{"formula": "tetragonal Pd2PtCu", "sg": "P4/mmm", "xc": "r2SCAN", "centroid of the occupied copper d states [eV]": -2.16}